At the r2SCAN+rVV10 level, NdTe<sub>2</sub>Tl (R-3m) shows an elastic tensor component C<sub>11</sub> of 60.9 GPa, an elastic tensor component C<sub>12</sub> of 16.4 GPa, an elastic tensor component C<sub>13</sub> of 24.7 GPa, an elastic tensor component C<sub>33</sub> of 53.4 GPa, an elastic tensor component C<sub>44</sub> of 29.1 GPa and an elastic tensor component C<sub>14</sub> of 12.9 GPa.
According to DFT (r2SCAN), ordered Mn<sub>2</sub>Se<sub>2.5</sub>S<sub>0.5</sub> (C2/m) has an elastic tensor component C<sub>46</sub> of -3.4 GPa.